Computed values

MnFeB2 in Pmc2_1 was studied in DFT-r2SCAN, where its total spin moment equals 4.37 μB per formula unit. Within DFT-HSE06, B5O6Cl3 in R-3c is found to have a total spin moment of 0.00 μB per formula unit. Within DFT-r2SCAN, MgCu2-type CeOs2 is found to have a total spin moment of 0.00 μB per formula unit. Within DFT (LDA), Sc2TiMnSi2 in P-4m2 is found to have a total spin moment of 0.35 μB per formula unit. Mg3Gd2Co2 in C2/m was studied in DFT-PBEsol (remark: another spin order may be lower), where its total spin moment equals 13.69 μB per formula unit. Cr4B9 in R3m was studied in DFT-PBE, where its total spin moment equals 0.00 μB per formula unit. Within DFT-r2SCAN, WCr7 in R-3m is found to have a total spin moment of 0.00 μB per formula unit. NiC2N2S2 in P-1 was studied in DFT-HSE06, where its total spin moment equals 0.00 μB per formula unit. FePd3B4 in Pmm2 was studied in DFT-PBEsol (remark: another spin order may be lower), where its total spin moment equals 1.17 μB per formula unit. NiCr2O7 in Cmcm was studied in r2SCAN+U (remark: the magnetic order is undecided), where its total spin moment equals 2.0 μB per formula unit. Within DFT-r2SCAN, CsCu3O4 in Cmmm is found to have a total spin moment of 0.00 μB per formula unit. Within DFT-r2SCAN, Ni3Cu2Pt in C2/m (remark: another spin order may be lower) is found to have a total spin moment of 2.13 μB per formula unit. trimanganese silicide in Pm-3n was studied in DFT-PBE, where its total spin moment equals 0.00 μB per formula unit. Within DFT-r2SCAN, Pt2GeSb in Pmmn is found to have a total spin moment of 0.00 μB per formula unit. Within DFT-PBEsol, Co8AsP3 in Pm (remark: another spin order may be lower) is found to have a total spin moment of 0.75 μB per formula unit. Al2TaN4H2 in R-3m was studied in DFT-r2SCAN, where its total spin moment equals 0.00 μB per formula unit. Tm4Ga3Si in Pmm2 was studied in DFT-r2SCAN (remark: 4f moments left out; the magnetic order is undecided), where its total spin moment equals 0.87 μB per formula unit. Tl2GeI4 in P-62m was studied in r2SCAN+rVV10, where its total spin moment equals 0.00 μB per formula unit. Within r2SCAN+rVV10, CaInI3 in Cmcm is found to have a total spin moment of 0.00 μB per formula unit. CrB-type manganese monoboride was studied in optB88-vdW, where its total spin moment equals 1.61 μB per formula unit. Within r2SCANh, CdSn7Nb8O28 in C2 is found to have a total spin moment of 0.00 μB per formula unit. BaCaLa2Ni in P4/mmm was studied in DFT-r2SCAN, where its total spin moment equals 0.00 μB per formula unit. Within r2SCAN+rVV10, Sc2SbTe in P6_3/mmc is found to have a total spin moment of 0.00 μB per formula unit. Fr2CuBrCl3 in I4mm was studied in r2SCAN+rVV10, where its total spin moment equals 1.00 μB per formula unit. LiAs3O8 in Cmmm was studied in DFT-r2SCAN, where its total spin moment equals 0.00 μB per formula unit. Within DFT (LDA), Ru2VGe in Fm-3m (remark: in its own antiferromagnetic order) is found to have a total spin moment of 0.00 μB per formula unit. NbCrPt6 in P4/mmm was studied in MVS, where its total spin moment equals 3.89 μB per formula unit. Within SCAN, RbOsF6 in R-3m (remark: other calculations of this phase find no net moment) is found to have a total spin moment of 3.00 μB per formula unit. beta-Sr2SiO4 in P21/c was studied in DFT-r2SCAN, where its total spin moment equals 0.00 μB per formula unit. Within DFT-r2SCAN, LiTaWO6 in R3 is found to have a total spin moment of 0.00 μB per formula unit. Within DFT-PBEsol, Fe4RhGa5 in P4/mmm (remark: another spin order may be lower) is found to have a total spin moment of 2.38 μB per formula unit. Fe3CoPtNi in P3m1 was studied in DFT (LDA) (remark: another spin order may be lower), where its total spin moment equals 9.77 μB per formula unit.